Y3PSb2 (space group Fmmm, no. 69) was studied in CHGNet 0.3.0 (machine-learned potential), where its unit cell volume equals 665.9 Å³, its number of formula units Z equals 4 and its volume per atom equals 27.74 Å³.

Within r2SCAN+rVV10, Sb2ScAlO6 (space group R3m, no. 160) is found to have a unit cell volume (hexagonal axes) of 385.3 Å³ and a number of formula units Z of 3.

Within r²SCAN, MgSnBi2 (space group I-42d, no. 122) is found to have a unit cell volume of 603.4 Å³ and a number of atoms in the cell of 16.

Within PBE, magnesium silicon arsenide (space group Pna21, no. 33) is found to have a unit cell volume (16 atoms) of 387.0 Å³.

Within PBEsol, TeMoO6 (space group P21/m, no. 11) is found to have a unit cell volume (16 atoms) of 218.8 Å³ and a volume per atom of 13.68 Å³.

CsK2Br3 (space group I4/mmm, no. 139) was studied in SevenNet-l3i5 (machine-learned potential), where its unit cell volume equals 513.5 Å³, its number of atoms in the cell equals 12 and its volume per atom equals 42.79 Å³.

bismuth antimonate (space group I41/a, no. 88) was studied in r²SCAN, where its unit cell volume (Z = 4) equals 327.0 Å³.

Within GFN1-xTB (tight binding), Ga4PN3 (space group P-43m, no. 215) is found to have a unit cell volume (Z = 1) of 121.8 Å³.

Within PBE, bcc wolfram is found to have a unit cell volume (2 atoms) of 32.09 Å³.

Within PBE, C49 titanium disilicide (space group Cmcm, no. 63) is found to have a unit cell volume (Z = 4) of 172.0 Å³.

KMo2AsTe (space group P-6m2, no. 187) was studied in r2SCAN+rVV10, where its unit cell volume equals 434.4 Å³, its number of atoms in the cell equals 15 and its volume per atom equals 28.96 Å³.

Within r2SCAN+U, ScInCrF6 (space group C2, no. 5) is found to have a unit cell volume (Z = 2) of 318.2 Å³ and a volume per atom of 17.68 Å³.

X2-lutetium orthosilicate (space group C2/c, no. 15) was studied in r²SCAN, where its unit cell volume equals 819.2 Å³ and its number of formula units Z equals 8.

Zn4InScO7 (space group P63/mmc, no. 194) was studied in PBE, where its unit cell volume (Z = 2) equals 332.4 Å³ and its volume per atom equals 12.78 Å³.

Within r²SCAN, Nd4Ni2PbSb3 (space group Amm2) is found to have a unit cell volume (Z = 2) of 541.8 Å³.

Within PET-OMAD-S (machine-learned potential), ReMoO6 (space group P6/mmm) is found to have a unit cell volume of 352.6 Å³ and a number of formula units Z of 3.

BaMgAl2Si (space group Imm2) was studied in PET-MAD-S 1.6 (machine-learned potential), where its unit cell volume (10 atoms) equals 236.4 Å³.

Within r2SCAN+rVV10, CdI2-type FeBr2 (space group P-3m1) is found to have a unit cell volume (Z = 1) of 73.80 Å³ and a volume per atom of 24.60 Å³.

hexagonal trisodium phosphide (space group P63/mmc, no. 194) was studied in LDA, where its unit cell volume (Z = 2) equals 175.7 Å³.

Within r²SCAN, SrMg2Cd2 (space group I4/mmm, no. 139) is found to have a unit cell volume of 273.9 Å³, a number of atoms in the cell of 10 and a volume per atom of 27.39 Å³.

Within r²SCAN, NiSc4N3 (space group P4mm) is found to have a unit cell volume of 200.3 Å³ and a number of atoms in the cell of 16.

BaGa2Ge2 (space group I4/mmm, no. 139) was studied in r2SCAN+D3(BJ)-ATM, where its unit cell volume equals 231.9 Å³ and its number of formula units Z equals 2.

Cu6ZnGa (space group P-6m2) was studied in PET-MAD-S 1.6 (machine-learned potential), where its unit cell volume (8 atoms) equals 96.09 Å³.

Within r²SCAN, Ti4CAs2N (space group P-3m1, no. 164) is found to have a unit cell volume of 104.4 Å³, a number of atoms in the cell of 8 and a volume per atom of 13.05 Å³.